Within PBE0@PBE, alpha-CsSO2F [Pnma] (-2% biaxial strain in the (001) plane) is found to have a theoretical band gap Eg of 7.00 eV.
Within PBEsol, KRh2P2 [I4/mmm] is found to have a ρ of 5.25 g/cm³ and an electronic density of states at the Fermi level N(EF) of 0.28 per eV per atom.
Within rev-vdW-DF2, alpha-Ta2C (at p = 3 GPa) is found to have a softest optical mode frequency at q = 0 (negative if unstable) of 129.0 cm-1.
ordered Sc0.5Al0.5N [P4/nmm] (ε_biax = +2.4% in the (001) plane, all other strains zero) was studied in HSE03, where its theoretical band gap Eg equals 1.13 eV.
β1-Ni3Si (-1.6% axial strain in the [110] direction) was studied in PBE, where its volume per atom equals 10.7 Å^3/atom.
ZnMnN2 [I-42d] was studied in r²SCAN, where its ρ equals 5.48 g/cm³, its cohesive energy equals 3.79 eV/atom and its electronic density of states at the Fermi level N(EF) equals 0.347 per eV per atom.
LaAuO2 [Pnnm] was studied in r²SCAN, where its total magnetic moment per atom equals 0.00 μ_B/atom.
cubic perovskite KMnF3 [Pm-3m] was studied in r2SCAN+U, where its highest magnetic moment on any atom equals 4.23 Bohr magnetons, its magnetization equals 0.00 T and its energy change from FM to the most stable non-FM ordering equals -33 meV per magnetic atom. Measurements on it find an ordered moment of 5.1 μB (perovskite, for Mn, neutron diffraction).
Within LDA, Sc4AgRh3 [Im-3m] is found to have a theoretical band gap Eg of 0.00 eV.
Within r2SCAN+rVV10, CsZnPdF5 [Imma] is found to have a total magnetic moment per atom of 0.00 μ_B/atom.
Within LDA+U, Ga substituting for Sn in TiSnS3Se [P3m1] (1 in 4) is found to have a theoretical highest occupied to lowest unoccupied eigenvalue gap of 0.000 eV.
CaCd4O5 [I4/m] was studied in r²SCAN, where its ρ equals 7.20 g/cm³, its formation energy with respect to competing phases equals -3 meV per atom and its cohesive energy equals 3.72 eV/atom.
Within r²SCAN, Os3Ge7 [Im-3m] is found to have a volume per atom of 16.6 Å^3/atom.
Within PET-OMAD-S (machine-learned potential), Ge5C3 [P-43m] is found to have an incompressibility of 132 GPa.
ordered Na0.5Li0.5SrF3 [Fm-3m] was studied in PBE, where its ρ equals 4.10 g/cm³, its formation energy with respect to competing phases equals 190 meV per atom and its cohesive energy equals 4.59 eV/atom.
Within HSE06, Cs2LiYSb2 [P-4m2] is found to have a theoretical band gap Eg of 2.02 eV.
Ba2OTe [P4/nmm] was studied in derived from G0W0 from HSE06, where its Eg(G0W0) − Eg(HSE06) equals 0.84 eV.
ScPtCu4 [F-43m] was studied in r²SCAN, where its formation enthalpy equals -0.42 eV/atom.
MnV3O5 [P-1] was studied in r2SCAN+U, where its total magnetic moment per atom equals 0.00 μ_B/atom.
Within LDA, Ti3CdC [Pm-3m] is found to have a softest optical mode frequency at q = 0 (negative if unstable) of 164.2 cm-1.
LaZnGa [P63mc] was studied in r²SCAN, where its incompressibility equals 66 GPa.
BiPdS [P213] was studied in PBEsol with the coupling to phonons, where its Sommerfeld coefficient equals 4.61 mJ/(mol K²).
La2NiPd [Amm2] was studied in r²SCAN, where its theoretical band gap Eg equals 0.00 eV.
LaRh4P12 [Im-3] was studied in PBE, where its ρ equals 5.70 g/cm³, its formation energy with respect to competing phases equals 76 meV per atom, its cohesive energy equals 4.72 eV/atom and its electronic density of states at the Fermi level N(EF) equals 0.69 per eV per atom.
Within r²SCAN, ThCr2Si2-type SmNi2As2 (remark: 4f moments left out) is found to have a total magnetic moment per atom of 0.00 μ_B/atom.
CoNi2WO6 [R3] (at p = 2 GPa) was studied in PBE, where its lattice parameter a equals 5.036 Å, its unit-cell edge length c equals 14.11 Å, its ρ equals 7.333 g/cm³, its mean distance to the closest neighbouring atom equals 1.953 Å, its shortest W–neighbor distance in the first coordination shell equals 1.896 Å and its first-shell W bond distance (max.) equals 2.014 Å.
Within PBEsol+DMFT at 600 K, paramagnetic, SrTi2O2F4 [I4/mmm] (double counting: following, kelvin: 600) is found to have an energy gap from paramagnetic DMFT of 0.0 eV, a ratio of the DMFT effective mass to the band mass of 1.8, a Sommerfeld coefficient γ per formula unit from DMFT of 14.7 mJ/(mol K²), a largest long-lived local moment of the paramagnet along a single axis from dynamical mean-field theory of 0.3 Bohr magnetons and a highest DMFT-calculated instantaneous local moment along the quantization axis of 1.30 Bohr magnetons.
hexagonal close-packed Zr (+2.4% strain along the [11-20] axis, no transverse cell relaxation) was studied in PBEsol (remark: doubtful), where its mean Fermi speed equals 2.875 10⁵ m/s.
SrThBr6 [R-3] was studied in r2SCAN+rVV10, where its volume per atom equals 36.3 Å^3/atom.
OsF5 [C2221] was studied in r2SCAN+rVV10, where its ρ equals 6.07 g/cm³, its formation energy with respect to competing phases equals -84 meV per atom and its cohesive energy equals 4.12 eV/atom.
Within r2SCAN+rVV10, demicheleite-(Cl) (BiSCl) [Pnma] is found to have a highest zone-centre vibrational wavenumber excluding the longitudinal-optical (LO) shift of 304 cm-1, a dominant Raman peak position (120–400 cm⁻¹ window) of 289 cm-1, a Raman efficiency of the most intense line between 120 and 400 cm⁻¹ of 2461.7 10⁻⁹ per cm and steradian, a combined scattering efficiency of all Raman peaks from 120 to 400 cm⁻¹ (longitudinal optical phonons omitted) of 5643.0 10⁻⁹ per cm and steradian and an area of the most intense Raman band in the 120–400 cm⁻¹ range as a percentage of the full-spectrum area of 28 %.
Within r2SCAN+U, Sr2FeCrO5 [Ima2] is found to have a highest magnetic moment on any atom of 3.68 Bohr magnetons, a magnetization of 0.00 T and an energy change from FM to the most stable non-FM ordering of -130 meV per magnetic atom.